Computed values

When CaRu2S4O2 [C2] is calculated with PBEsol+DMFT, the electronic heat capacity coefficient γ is 12.915 mJ/(mol K²).
We ran r²SCAN on Mg4Au5Bi [P4/mmm] and found that its energy above hull is 49 meV/atom, its cohesive energy is 3.09 eV/atom, its states at Fermi level is 0.29 per eV per atom, its unenhanced Sommerfeld coefficient is 6.8 mJ/(mol K²), its density is 11.36 g/cm³ and its formation energy with spin-orbit coupling is -0.455 eV/atom.
When Y2AuO4 [I4/mmm] is calculated with r²SCAN, the energy above hull is 234 meV/atom, the cohesive energy is 5.92 eV/atom, the states at Fermi level is 0.06 per eV per atom, the unenhanced Sommerfeld coefficient is 0.91 mJ/(mol K²), the density is 7.68 g/cm³ and the formation energy with spin-orbit coupling is -2.631 eV/atom.
When ScB2C2 [Pbam] is calculated with r²SCAN, the vibrational entropy (50 K) is 0.5 J/(mol K), the vibrational entropy (100 K) is 6.0 J/(mol K), the vibrational entropy (200 K) is 25.5 J/(mol K), the vibrational entropy (298 K) is 47.5 J/(mol K), the vibrational entropy (600 K) is 106.0 J/(mol K) and the vibrational entropy (1000 K) is 161.5 J/(mol K).
When Cs3KHg2F9 [P-3m1] is calculated with r²SCAN, the energy above hull is 8 meV/atom, the cohesive energy is 3.09 eV/atom, the states at Fermi level is 0.20 per eV per atom, the unenhanced Sommerfeld coefficient is 7.0 mJ/(mol K²), the density is 5.60 g/cm³ and the formation energy with spin-orbit coupling is -2.311 eV/atom.
We ran PBEsol on AuPt2 [P-3m1] and found that its lowest optical phonon at the zone centre (negative if imaginary) is 59.38 cm⁻¹, its mean linear thermal expansion coefficient at 300 K is 9.797 10⁻⁶/K, its thermal expansion coefficient across the c axis at 300 K is 7.670 10⁻⁶/K, its thermal expansion coefficient along the c axis at 300 K is 14.05 10⁻⁶/K, its mean Grüneisen parameter at 300 K is 2.727 and its heat capacity at constant pressure at 300 K is 76.89 J/(mol K).
We ran r²SCAN on HfZrTiNi2Pd2As4 [Pm] and found that its energy above hull is 22 meV/atom, its cohesive energy is 4.98 eV/atom, its states at Fermi level is 0.12 per eV per atom, its unenhanced Sommerfeld coefficient is 3.2 mJ/(mol K²), its density is 8.70 g/cm³ and its formation energy with spin-orbit coupling is -0.819 eV/atom.
We ran r²SCAN on La2RuPt [P4/mmm] and found that its energy above hull is 109 meV/atom, its cohesive energy is 5.61 eV/atom, its states at Fermi level is 0.27 per eV per atom, its unenhanced Sommerfeld coefficient is 2.56 mJ/(mol K²), its density is 10.19 g/cm³ and its formation energy with spin-orbit coupling is -0.624 eV/atom.
We ran r²SCAN+U on barium cobalt vanadate (BaCo2V2O8) [I4_1/acd] and found that its vibrational entropy (50 K) is 18 J/(mol K), its vibrational entropy (100 K) is 68 J/(mol K), its vibrational entropy (200 K) is 176 J/(mol K), its vibrational entropy (298 K) is 265 J/(mol K), its vibrational entropy (600 K) is 458 J/(mol K) and its vibrational entropy (1000 K) is 614 J/(mol K).
When Sc2MnAl3 [P6_3/mmc] is calculated with r²SCAN, the energy above hull is 0.0 meV/atom, the cohesive energy is 4.18 eV/atom, the states at Fermi level is 0.55 per eV per atom, the unenhanced Sommerfeld coefficient is 7.86 mJ/(mol K²) and the density is 3.52 g/cm³.
When MgMnNi4 [F-43m] is calculated with r²SCAN, the energy above hull is 36 meV/atom, the cohesive energy is 4.09 eV/atom, the states at Fermi level is 0.74 per eV per atom, the unenhanced Sommerfeld coefficient is 10.44 mJ/(mol K²) and the density is 7.01 g/cm³.
We ran PET-MAD, harmonic, at constant volume, on a structure that the potential relaxed and DFT didn't on Ag2ZnSnS3 [P2_1] and found that its harmonic heat capacity at 298 K by a learned potential is 163.1 J/(mol K).
When BaCaAu3 [Cmcm] is calculated with r²SCAN, the energy above hull is 11 meV/atom, the cohesive energy is 3.70 eV/atom, the states at Fermi level is 0.41 per eV per atom, the unenhanced Sommerfeld coefficient is 4.90 mJ/(mol K²), the density is 9.40 g/cm³ and the formation energy with spin-orbit coupling is -0.809 eV/atom.
We ran r²SCAN on CuMgCr4Se8 [F-43m] and found that its energy above hull is 16 meV/atom, its cohesive energy is 3.70 eV/atom, its states at Fermi level is 0.38 per eV per atom, its unenhanced Sommerfeld coefficient is 12.5 mJ/(mol K²) and its density is 5.24 g/cm³.
When TbNiGa4 [Cmcm] is calculated with r²SCAN, the energy above hull is 4 meV/atom, the states at Fermi level is 0.30 per eV per atom, the unenhanced Sommerfeld coefficient is 4.20 mJ/(mol K²) and the density is 8.18 g/cm³.
When CrRu6Ir2 [C2/m] is calculated with r²SCAN, the energy above hull is 62 meV/atom, the cohesive energy is 6.19 eV/atom, the states at Fermi level is 0.87 per eV per atom, the unenhanced Sommerfeld coefficient is 18.45 mJ/(mol K²), the density is 14.12 g/cm³ and the formation energy with spin-orbit coupling is -0.024 eV/atom.
We ran r²SCAN on Mg4ZrAg [P4/mmm] and found that its energy above hull is 26 meV/atom, its cohesive energy is 2.64 eV/atom, its states at Fermi level is 0.46 per eV per atom, its unenhanced Sommerfeld coefficient is 6.48 mJ/(mol K²) and its density is 3.96 g/cm³.
We ran r²SCAN+rVV10 on Ga5As3Se3 [Pmm2] and found that its isochoric heat capacity (50 K) is 84 J/(mol K), its isochoric heat capacity (100 K) is 168 J/(mol K), its isochoric heat capacity (200 K) is 236 J/(mol K), its isochoric heat capacity (298 K) is 256 J/(mol K), its isochoric heat capacity (600 K) is 270 J/(mol K) and its isochoric heat capacity (1000 K) is 273 J/(mol K).
We ran PBEsol+DMFT on Y3Co7Pt2 [R-3m] and found that its electronic heat capacity coefficient γ is 113.08 mJ/(mol K²).
When Sr4Cu [Pm-3m] is calculated with r²SCAN, the energy above hull is 47 meV/atom, the cohesive energy is 2.20 eV/atom, the states at Fermi level is 0.78 per eV per atom, the unenhanced Sommerfeld coefficient is 9.25 mJ/(mol K²) and the density is 2.93 g/cm³.
We ran r²SCAN+rVV10 on a-Se55Ge28Sb17 (remark: a learned potential made the glass) and found that its vibrational entropy at 300 K is 5.06 k_B per atom and its zero-point energy is 24.8 meV/atom.
We ran PBEsol+DMFT on VTe2 [R3m] (on the lattice of TaTe2) and found that its electronic heat capacity coefficient γ is 22.128 mJ/(mol K²).
When La3Al2Ge2 [Immm] is calculated with r²SCAN, the energy above hull is 0.0 meV/atom, the cohesive energy is 4.63 eV/atom, the states at Fermi level is 0.39 per eV per atom, the unenhanced Sommerfeld coefficient is 6.51 mJ/(mol K²) and the density is 5.57 g/cm³.
When Co6Ge5 [C2/m] is calculated with r²SCAN, the energy above hull is 83 meV/atom, the cohesive energy is 4.35 eV/atom, the states at Fermi level is 0.43 per eV per atom, the unenhanced Sommerfeld coefficient is 11.2 mJ/(mol K²) and the density is 8.81 g/cm³.
When CoCu [Pm-3m] (at 10 GPa) is calculated with PBEsol+DMFT, the electronic heat capacity coefficient γ is 39.56 mJ/(mol K²).
When KNaSi2O5 [P2_1/c] is calculated with r²SCAN, the vibrational entropy (50 K) is 12.6 J/(mol K), the vibrational entropy (100 K) is 46.8 J/(mol K), the vibrational entropy (200 K) is 115.2 J/(mol K), the vibrational entropy (298 K) is 171.0 J/(mol K), the vibrational entropy (600 K) is 295.2 J/(mol K) and the vibrational entropy (1000 K) is 400.5 J/(mol K).
When CuCo3O4 [P4_2/mmc] is calculated with PET-OMat, harmonic, at constant volume, on a structure that the potential relaxed and DFT didn't, the harmonic heat capacity at 298 K by a learned potential is 164.8 J/(mol K).
We ran r²SCAN on MgPdZn3 [P21/m] and found that its energy above hull is 86 meV/atom, its cohesive energy is 2.35 eV/atom, its states at Fermi level is 0.23 per eV per atom, its unenhanced Sommerfeld coefficient is 2.70 mJ/(mol K²) and its density is 6.90 g/cm³.
When Ni3Pt2Cu2 [C2/m] is calculated with r²SCAN, the energy above hull is 68 meV/atom, the cohesive energy is 4.78 eV/atom, the states at Fermi level is 0.93 per eV per atom, the unenhanced Sommerfeld coefficient is 15.33 mJ/(mol K²), the density is 13.35 g/cm³ and the formation energy with spin-orbit coupling is -0.053 eV/atom.
When Y3Au3Al8 [C2/m] is calculated with r²SCAN, the energy above hull is 50 meV/atom, the cohesive energy is 4.30 eV/atom, the states at Fermi level is 0.45 per eV per atom, the unenhanced Sommerfeld coefficient is 14.8 mJ/(mol K²), the density is 6.70 g/cm³ and the formation energy with spin-orbit coupling is -0.649 eV/atom.
When Ga2Al2As2O9 [Pbam] is calculated with r²SCAN, the isochoric heat capacity (50 K) is 32 J/(mol K), the isochoric heat capacity (100 K) is 96 J/(mol K), the isochoric heat capacity (200 K) is 201 J/(mol K), the isochoric heat capacity (298 K) is 266 J/(mol K), the isochoric heat capacity (600 K) is 339 J/(mol K) and the isochoric heat capacity (1000 K) is 360 J/(mol K).
When Y2RuZn2 [I4/mmm] is calculated with PBEsol+DMFT, the electronic heat capacity coefficient γ is 4.015 mJ/(mol K²).